Calculated properties

| crystal | space group | case | method | remark | result |
|---|---|---|---|---|---|
| Bi2Ba3O6 | No. 139 | p-type conduction | r2SCAN + SOC | The undoped crystal's own electrons and holes change the coefficient by 10 μV/K or more up to 10¹⁸ per cm³ at 600 K and up to 10¹⁹ at 900 K, and the second set's often at heavier doping and lower temperature too. Those values hang on the gap, and on giving electrons and holes the same relaxation time. r2SCAN usually makes a gap too narrow. HSE06 gives these bands a gap of 1.00 eV | Seebeck coefficient at 900 K and a carrier concentration of 1e+18 cm⁻³ 221 uV/K; Seebeck coefficient at 900 K and a carrier concentration of 1e+19 cm⁻³ 310 uV/K; Seebeck coefficient at 900 K and a carrier concentration of 1e+20 cm⁻³ 144 uV/K |
| Al(OH)3 | P212121 | electrons | HSE06 + SOC | - | Seebeck coefficient at 900 K and a carrier concentration of 1e+18 cm⁻³ -527 uV/K; Seebeck coefficient at 900 K and a carrier concentration of 1e+19 cm⁻³ -330 uV/K; Seebeck coefficient at 900 K and a carrier concentration of 1e+20 cm⁻³ -150 uV/K |
| ordered SrSe0.8S0.2 | No. 139 | conduction-band electrons | r2SCAN + SOC | - | Seebeck coefficient at 900 K and a carrier concentration of 1e+18 cm⁻³ -634 uV/K; Seebeck coefficient at 900 K and a carrier concentration of 1e+19 cm⁻³ -436 uV/K; Seebeck coefficient at 900 K and a carrier concentration of 1e+20 cm⁻³ -244 uV/K; Seebeck coefficient at 900 K and a carrier concentration of 1e+21 cm⁻³ -85 uV/K |
| Th2N2S | P-3m1 | electrons | r2SCAN + SOC | - | Seebeck coefficient at 900 K and a carrier concentration of 1e+18 cm⁻³ -618 uV/K; Seebeck coefficient at 900 K and a carrier concentration of 1e+19 cm⁻³ -421 uV/K; Seebeck coefficient at 900 K and a carrier concentration of 1e+20 cm⁻³ -236 uV/K; Seebeck coefficient at 900 K and a carrier concentration of 1e+21 cm⁻³ -113 uV/K |
| AlGaCu2S4 | No. 121 | conduction-band electrons | HSE06 + SOC | - | Seebeck coefficient at 900 K and a carrier concentration of 1e+18 cm⁻³ -477 uV/K; Seebeck coefficient at 900 K and a carrier concentration of 1e+19 cm⁻³ -285 uV/K; Seebeck coefficient at 900 K and a carrier concentration of 1e+20 cm⁻³ -142 uV/K |
| In3Rh | No. 136 | p-type conduction | r2SCAN + SOC | The undoped crystal's own electrons and holes change the coefficient by 10 μV/K or more up to 10²¹ per cm³ at 300 K, up to 10²¹ at 600 K and up to 10²¹ at 900 K, and the second set's often at heavier doping and lower temperature too. Those values, of which some even have their sign reversed, hang on the overlap, and on giving electrons and holes the same relaxation time. HSE06 gives these bands no gap | Seebeck coefficient at 900 K and a carrier concentration of 1e+18 cm⁻³ -16 uV/K; Seebeck coefficient at 900 K and a carrier concentration of 1e+19 cm⁻³ -16 uV/K; Seebeck coefficient at 900 K and a carrier concentration of 1e+20 cm⁻³ -16 uV/K; Seebeck coefficient at 900 K and a carrier concentration of 1e+21 cm⁻³ -22 uV/K |
| GaCuI4 | No. 82 | conduction-band electrons | HSE06 + SOC | - | Seebeck coefficient at 900 K and a carrier concentration of 1e+18 cm⁻³ -707 uV/K; Seebeck coefficient at 900 K and a carrier concentration of 1e+19 cm⁻³ -509 uV/K; Seebeck coefficient at 900 K and a carrier concentration of 1e+20 cm⁻³ -315 uV/K; Seebeck coefficient at 900 K and a carrier concentration of 1e+21 cm⁻³ -136 uV/K |
| YK2F5 | No. 62 | p-type conduction | r2SCAN + SOC | The holes are so heavy that they may hop rather than move in bands, which the calculation assumes | Seebeck coefficient at 900 K and a carrier concentration of 1e+18 cm⁻³ 868 uV/K; Seebeck coefficient at 900 K and a carrier concentration of 1e+19 cm⁻³ 670 uV/K; Seebeck coefficient at 900 K and a carrier concentration of 1e+20 cm⁻³ 471 uV/K; Seebeck coefficient at 900 K and a carrier concentration of 1e+21 cm⁻³ 273 uV/K |
| C4H6AgN3O3S | No. 2 | p-type conduction | r2SCAN + SOC | The holes are so heavy that they may hop rather than move in bands, which the calculation assumes | Seebeck coefficient at 900 K and a carrier concentration of 1e+18 cm⁻³ 818 uV/K; Seebeck coefficient at 900 K and a carrier concentration of 1e+19 cm⁻³ 619 uV/K; Seebeck coefficient at 900 K and a carrier concentration of 1e+20 cm⁻³ 420 uV/K; Seebeck coefficient at 900 K and a carrier concentration of 1e+21 cm⁻³ 218 uV/K |
| PdSrP2O7 | No. 74 | p-type conduction | HSE06 + SOC | - | Seebeck coefficient at 900 K and a carrier concentration of 1e+18 cm⁻³ 713 uV/K; Seebeck coefficient at 900 K and a carrier concentration of 1e+19 cm⁻³ 514 uV/K; Seebeck coefficient at 900 K and a carrier concentration of 1e+20 cm⁻³ 315 uV/K; Seebeck coefficient at 900 K and a carrier concentration of 1e+21 cm⁻³ 102 uV/K |
| Ba4P2O | Cmce | holes | r2SCAN + SOC | The undoped crystal's own electrons and holes change the coefficient by 10 μV/K or more up to 10¹⁸ per cm³ at 900 K, and the second set's often at heavier doping and lower temperature too. Those values hang on the gap, and on giving electrons and holes the same relaxation time. r2SCAN usually makes a gap too narrow. HSE06 gives these bands a gap of 1.58 eV | Seebeck coefficient at 900 K and a carrier concentration of 1e+18 cm⁻³ 718 uV/K; Seebeck coefficient at 900 K and a carrier concentration of 1e+19 cm⁻³ 560 uV/K; Seebeck coefficient at 900 K and a carrier concentration of 1e+20 cm⁻³ 363 uV/K; Seebeck coefficient at 900 K and a carrier concentration of 1e+21 cm⁻³ 175 uV/K |
| SrBaNF | No. 160 | p-type conduction | r2SCAN + SOC | The holes are so heavy that they may hop rather than move in bands, which the calculation assumes | Seebeck coefficient at 900 K and a carrier concentration of 1e+18 cm⁻³ 928 uV/K; Seebeck coefficient at 900 K and a carrier concentration of 1e+19 cm⁻³ 730 uV/K; Seebeck coefficient at 900 K and a carrier concentration of 1e+20 cm⁻³ 532 uV/K; Seebeck coefficient at 900 K and a carrier concentration of 1e+21 cm⁻³ 333 uV/K |